Computed values

* hexagonal Nb$_{2}$Mo$_{2}$Fe$_{3}$ in P6/mmm: DFT (r2SCAN) volume 14.4 Å³/atom
* Ba2SeS in P4/mmm: DFT-PBEsol volume 33.6 Å³/atom
* tetragonal NaBa$_{2}$Ag$_{3}$S$_{4}$ in P$\bar{4}$m2: DFT (r2SCAN) volume 23.1 Å³/atom
* trigonal SrMg$_{2}$As$_{2}$ in P$\bar{3}$m1, no spin: DFT (r2SCAN) volume 25.0 Å³/atom